At the r2SCAN+rVV10 level, orthorhombic K2UOSe3 [Immm, orthorhombic] shows a calculated direct gap E_g,dir with spin-orbit coupling included of 0.25 eV.

According to r2SCAN, KReO4 [I41/a] has a calculated direct gap E_g,dir with spin-orbit coupling included of 4.55 eV.

According to r2SCAN, Tl2UF8 [I4/mmm] has a calculated direct gap E_g,dir with spin-orbit coupling included of 1.86 eV.

According to r2SCAN+rVV10, trigonal Bi2Ge2S5 [P-3m1, trigonal] has a calculated direct gap E_g,dir with spin-orbit coupling included of 0.49 eV.

At the r2SCAN+rVV10 level, rhombohedral bismuth(III) selenide (Bi2Se3) [R-3c, rhombohedral] shows a calculated direct gap E_g,dir with spin-orbit coupling included of 0.42 eV. In the lab, Bi2Se3 (R-3m) shows a band gap of 0.29 eV.

According to r2SCAN+rVV10, rhombohedral ordered Hg0.25Cd0.75Br2 [R-3m, rhombohedral] has a calculated direct gap E_g,dir with spin-orbit coupling included of 2.14 eV.

At the r2SCAN+rVV10 level, orthorhombic Na2TlSn2Cl7 [Imm2, orthorhombic] shows a calculated direct gap E_g,dir with spin-orbit coupling included of 1.96 eV.

At the r2SCAN+rVV10 level, monoclinic bismuth(III) sulfide (Bi2S3) [C2/m, monoclinic] shows a calculated direct gap E_g,dir with spin-orbit coupling included of 0.51 eV. When Bi2S3 (Pnma) is measured, the smallest direct gap is 1.7 eV (electrodeposited film).

According to r2SCAN, trigonal Cs2TeF6 [P-3m1, trigonal] has a calculated direct gap E_g,dir with spin-orbit coupling included of 4.15 eV.

According to r2SCAN, orthorhombic Na2UTeO7 [Ama2, orthorhombic] has a calculated direct gap E_g,dir with spin-orbit coupling included of 2.04 eV.

At the r2SCAN+rVV10 level, monoclinic K2Sn3I8 [C2/m, monoclinic] shows a calculated direct gap E_g,dir with spin-orbit coupling included of 2.49 eV.

According to r2SCAN+rVV10, monoclinic RbCaZnI5 [C2/c, monoclinic] has a calculated direct gap E_g,dir with spin-orbit coupling included of 3.21 eV.

According to r2SCAN, rhombohedral RbPt2O3 [R-3m, rhombohedral] has a calculated direct gap E_g,dir with spin-orbit coupling included of 1.27 eV.

At the r2SCAN+rVV10 level, trigonal BaCa2Bi2 [P-3m1, trigonal] shows a calculated direct gap E_g,dir with spin-orbit coupling included of 1.40 eV.

At the r2SCAN level, orthorhombic Na2LiCuTe2 [Ibam, orthorhombic] shows a calculated direct gap E_g,dir with spin-orbit coupling included of 1.77 eV.

According to r2SCAN+rVV10, monoclinic Tl3Y2AcTe6 [C2/m, monoclinic] has a calculated direct gap E_g,dir with spin-orbit coupling included of 1.44 eV.